{"formula": "NbTaO5", "sg": "Pm, No. 6", "xc": "LDA", "unit cell volume [Å³]": 93.64, "number of atoms in the cell": 7}
{"formula": "In2GaBi3", "sg": "P3m1", "xc": "PBE", "unit cell volume [Å³]": 456.6, "number of formula units Z": 2}
{"formula": "cubic TaC", "xc": "PBE", "volume of the conventional unit cell [Å³]": 89.69, "number of atoms in the cell": 8}
{"formula": "Fr5I4Cl", "sg": "Immm, No. 71", "xc": "r2SCAN+rVV10", "conventional cell volume (20 atoms) [Å³]": 1127, "volume per atom [Å³]": 56.36}
{"formula": "AlPtCo2", "sg": "I4/mmm, No. 139", "xc": "PBEsol", "unit cell volume [Å³]": 98.18, "number of formula units Z": 2, "volume per atom [Å³]": 12.27}
{"formula": "FeMgOF3", "sg": "Cc, No. 9", "xc": "r2SCAN+U", "unit cell volume [Å³]": 265.4, "number of atoms in the cell": 24, "volume per atom [Å³]": 11.06}
{"formula": "tetra-auricupride (CuAu)", "xc": "N12", "cell volume (Z = 1) [Å³]": 29.01}
{"formula": "GaAlSSe2", "sg": "Pmm2, No. 25", "xc": "HSE06", "conventional cell volume (20 atoms) [Å³]": 552.0}
{"formula": "SrO", "sg": "P6_3/mmc, No. 194", "xc": "HSE06", "unit cell volume [Å³]": 67.44, "number of formula units Z": 2, "volume per atom [Å³]": 16.86}
{"formula": "Zn2KCsSb2", "sg": "P-3m1, No. 164", "xc": "HSE06", "unit-cell volume [Å³]": 206.5, "number of formula units Z": 1}
{"formula": "W2VN3", "sg": "R32, No. 155", "xc": "PET-MAD-S 1.6 (machine-learned potential)", "unit-cell volume (hexagonal axes, 18 atoms) [Å³]": 173.9}
{"formula": "K2TlAs", "sg": "Amm2", "xc": "r2SCAN", "unit cell volume (Z = 2) [Å³]": 288.6}
{"formula": "Sb3Te7", "sg": "I4/mmm, No. 139", "xc": "r2SCAN+rVV10", "unit cell volume [Å³]": 670.4, "number of atoms in the cell": 20}
{"formula": "Sc2Mn2Sn2C", "sg": "C2/m", "xc": "r2SCAN", "volume of the conventional unit cell [Å³]": 249.8, "number of atoms in the cell": 14}
{"formula": "CoSr2RaO5", "sg": "I4/mcm, No. 140", "xc": "r2SCAN+U", "unit cell volume (Z = 4) [Å³]": 568.4}
{"formula": "GaAlIn2Te4", "sg": "P1, No. 1", "xc": "r2SCAN", "unit cell volume [Å³]": 261.3, "number of atoms in the cell": 8, "volume per atom [Å³]": 32.66}
{"formula": "LaAgOS", "sg": "P3m1", "xc": "LDA", "cell volume (Z = 1) [Å³]": 83.28, "volume per atom [Å³]": 20.82}
{"formula": "Hf3SiO8", "sg": "Amm2, No. 38", "xc": "PET-OMat-S (machine-learned potential)", "volume of the unit cell (Z = 2) [Å³]": 265.2}
{"formula": "alpha-CdSO4", "sg": "Pmn21", "xc": "PBEsol", "unit cell volume [Å³]": 147.1, "number of atoms in the cell": 12}
{"formula": "Co2Pd3Fe3", "sg": "Pmmm, No. 47", "xc": "SevenNet-0 (machine-learned potential)", "remark": "doubtful: it relaxed to a cell whose proportions differ from the given one's by over 8%", "unit cell volume (Z = 1) [Å³]": 104.4}
{"formula": "TaSnSe2", "sg": "P63/mmc", "xc": "rev-vdW-DF2", "unit cell volume [Å³]": 193.3, "number of formula units Z": 2}
{"formula": "SnTa4O11", "sg": "P2/c", "xc": "HSE06", "unit cell volume (32 atoms) [Å³]": 401.9, "volume per atom [Å³]": 12.56}
{"formula": "Cd2NiOsO6", "sg": "P21/c", "xc": "r2SCAN", "cell volume (20 atoms) [Å³]": 222.6}
{"formula": "CdAc2Se4", "sg": "Fd-3m, No. 227", "xc": "r2SCAN+rVV10", "conventional cell volume (56 atoms) [Å³]": 1930}